Calculated properties

orthorhombic CdZn4Se4Te (No. 44); HSE06; cell volume: 507.1 Å³; number of formula units Z: 2; volume per atom: 25.36 Å³
SnGeTi2O8 (P3); PBEsol; cell volume (12 atoms): 275.0 Å³; volume per atom: 22.92 Å³
CsNa2BiBr6 (R3); PET-MAD-S 1.6 (machine-learned potential); cell volume (hexagonal axes): 1059 Å³; number of formula units Z: 3
Cs2PbSe2 (C2/c); PBE; cell volume: 901.0 Å³; number of atoms in the cell: 20
MnP-type NiSi (No. 62); PBE; cell volume: 97.76 Å³; number of formula units Z: 4
hexagonal WC (No. 187); CHGNet 0.3.0 (machine-learned potential); cell volume (Z = 1): 21.23 Å³
tetragonal YTaO4 (No. 119); PBEsol; cell volume (Z = 2): 175.1 Å³
orthorhombic EuIn2Al2 (No. 44); PBEsol; cell volume: 236.8 Å³; number of atoms in the cell: 10
hexagonal TiSi2C3 (No. 186); PET-MAD-S 1.6 (machine-learned potential); cell volume: 134.6 Å³; number of formula units Z: 2; volume per atom: 11.22 Å³
Sc2Sb (P4/nmm); PBE; cell volume: 140.2 Å³; number of formula units Z: 2
tetragonal Nb5Be2Sb (No. 140); r²SCAN+rVV10; cell volume: 517.1 Å³; number of atoms in the cell: 32
cubic MgZr3N (No. 221); r2SCAN; cell volume (5 atoms): 92.25 Å³; volume per atom: 18.45 Å³
hexagonal La3AuAl3Ge2 (No. 189); r2SCAN; cell volume: 209.4 Å³; number of atoms in the cell: 9; volume per atom: 23.27 Å³
orthorhombic Eu5Zn2Ga7 (No. 63); PBE+U; cell volume: 1348 Å³; number of atoms in the cell: 56
trigonal Rh2SbTe6 (No. 162); r²SCAN+rVV10; cell volume (Z = 1): 236.3 Å³; volume per atom: 26.26 Å³
TiAl4 (I4/m); PBEsol; cell volume: 158.7 Å³; number of atoms in the cell: 10
pyrochlore La2Hf2O7 (Fd-3m); r²SCAN+rVV10; cell volume: 1241 Å³; number of formula units Z: 8
rhombohedral YGaN2 (No. 166); PBE; cell volume (hexagonal axes, Z = 3): 147.7 Å³; volume per atom: 12.31 Å³
zinc-blende AlP (F-43m); GFN1-xTB (tight binding); cell volume (Z = 4): 172.0 Å³
monoclinic LaIn2BiSe4 (No. 10); PBEsol; cell volume: 233.0 Å³; number of atoms in the cell: 8
orthorhombic FeNiB2 (No. 31); PBEsol; cell volume (8 atoms): 61.51 Å³
tetragonal Mo2Co3Pt3 (No. 115); SevenNet-l3i5 (machine-learned potential); cell volume: 110.2 Å³; number of atoms in the cell: 8
cubic BiNiSe (No. 198); r²SCAN+rVV10; cell volume: 236.9 Å³; number of formula units Z: 4; volume per atom: 19.74 Å³
Mg2Hf2Ti (I4/mmm); WC; cell volume: 207.4 Å³; number of formula units Z: 2
tetragonal Al2CO (No. 122); SevenNet-l3i5+D3(BJ) (machine-learned potential); cell volume (16 atoms): 179.3 Å³
rhombohedral SrCa3Ag6In2 (No. 160); PBEsol; cell volume (hexagonal axes): 814.6 Å³; number of atoms in the cell: 36
monoclinic W2GeSi3 (No. 8); r2SCAN; cell volume: 166.0 Å³; number of formula units Z: 2; volume per atom: 13.83 Å³
K4ZnSeS2 (P21/c); HSE06; cell volume: 971.8 Å³; number of atoms in the cell: 32
CsCl-type AuZn; PBEsol; cell volume (2 atoms): 30.62 Å³
beta-MoB (No. 63); MACE-MPA-0 (machine-learned potential); cell volume: 83.15 Å³; number of formula units Z: 4
cubic Ti (No. 225); PBE; cell volume (4 atoms): 69.67 Å³
rhombohedral Mg2SnSiO6 (No. 146); MACE-MPA-0 (machine-learned potential); cell volume (hexagonal axes, 30 atoms): 310.5 Å³; volume per atom: 10.35 Å³